DFT results

* SrGeAs2 (#122): HSE calculated direct band gap 1.08 eV, calculated energy gap including spin-orbit interaction 0.68 eV